crystal & space group & method & S$_{vib}$(50 K) [J/(mol K)] & S$_{vib}$(100 K) [J/(mol K)] & S$_{vib}$(200 K) [J/(mol K)] & S$_{vib}$(298 K) [J/(mol K)] & S$_{vib}$(600 K) [J/(mol K)] & S$_{vib}$(1000 K) [J/(mol K)] \\
\hline
FePV & Pnma & DFT (r2SCAN) & 1.5 & 11.1 & 37.8 & 60.6 & 108.0 & 145.2 \\